First-principles data

r2SCAN predicts that NiAg3In2 (P2/m) has a unit cell volume of 105.2 Å³ and a number of formula units Z of 1.
HSE06 predicts that ZrCrIr6 (P4/mmm) (remark: doubtful) has a volume of the unit cell (8 atoms) of 116.7 Å³.
HSE06 predicts that Cs3AuGe4 (No. 59) has a cell volume V (Z = 2) of 598.1 Å³ and a volume per atom of 37.38 Å³.
SevenNet-l3i5+D3(BJ) (machine-learned potential) predicts that Na2GeO2 (No. 19) has a cell volume V of 291.7 Å³ and a number of formula units Z of 4.